Calculated properties

formula  space group  method  remark  total spin moment [μB per formula unit]
LaTiGe3  P63/mmc, no. 194  DFT (r2SCAN)  -  0.00
Lu3Cu3Sb4  I-43d, no. 220  DFT (r2SCAN)  -  0.00
MgTaCoOs  F-43m, no. 216  DFT (r2SCAN)  -  0.00
LuTa3C3N  P4/nmm  DFT (LDA)  -  0.00
jacobsite (Mn ferrite)  -  vdW-DF-cx  -  5.00
Na2CoS2  Ibam, no. 72  DFT (r2SCAN)  -  0.00
SrNi  P63/mmc  DFT (r2SCAN)  -  0.07
Mn2Al3Si2  Pnma, no. 62  DFT-PBE  another spin order may be lower  1.93
NbFe6Ga5  Cmmm  BEEF-vdW  -  0.00
RbZnAuS2  Cmme, no. 67  r2SCAN+rVV10  -  0.00
HfZr4Ti2TcSe16  C2/m, no. 12  r2SCAN+rVV10  the magnetic order is undecided  3.00
ZnAl2SiN4  I-42m  DFT (r2SCAN)  -  0.00
Gd4O4Se3  Amm2, no. 38  DFT (r2SCAN)  -  0.00
ErFeIr  Imma, no. 74  DFT (r2SCAN)  4f moments left out  2.7
Mn4Ni7Ga4  P-43m  DFT (r2SCAN)  -  18.47
α-KNO3  Pnma  DFT-PBE  -  0.00